Computed values

Ge3B2O9 in C2 was studied in PBE, where its volume of the unit cell (28 atoms) equals 435.1 Å³.
Within HSE06, HfO$_2$ in Pca2$_1$ is found to have a volume of the unit cell of 133.6 Å³ and a number of formula units Z of 4.
HfSi2 in Cmmm was studied in r²SCAN, where its volume of the unit cell equals 197.3 Å³, its number of atoms in the cell equals 12 and its volume per atom equals 16.44 Å³.
Within PBE, Li$_8$PbGeO$_8$ in Amm2 is found to have a volume of the unit cell of 381.9 Å³, a number of formula units Z of 2 and a volume per atom of 10.61 Å³.
Lu$_2$TiNbGe$_2$ in P-4m2 was studied in r2SCAN+D3(BJ), where its volume of the unit cell equals 117.8 Å³ and its number of formula units Z equals 1.
Within r2SCAN+rVV10, ZrTiMo$_2$O$_{10}$ in P-1 is found to have a volume of the unit cell (28 atoms) of 351.7 Å³.
BaB2O4 in R3c was studied in r²SCAN, where its volume of the unit cell (hexagonal axes) equals 1738 Å³ and its number of atoms in the cell equals 126.
SnGe in Pmma was studied in PET-OMAD-S (machine-learned potential), where its volume of the unit cell equals 114.2 Å³ and its number of formula units Z equals 2.
Within PET-OMat-S (machine-learned potential), L21 MnCo$_2$Ti is found to have a volume of the unit cell (Z = 4) of 199.9 Å³.
Sc$_2$ZrS in C2/m was studied in r2SCAN+D3(BJ), where its volume of the unit cell equals 168.4 Å³ and its number of atoms in the cell equals 8.
SrGaAlTeSe$_3$ in Aem2 was studied in PET-OMAD-S (machine-learned potential), where its volume of the unit cell (28 atoms) equals 769.9 Å³ and its volume per atom equals 27.50 Å³.
Within r2SCAN+U, Hg$_2$FeWO$_6$ in P-1 is found to have a volume of the unit cell of 281.6 Å³ and a number of atoms in the cell of 20.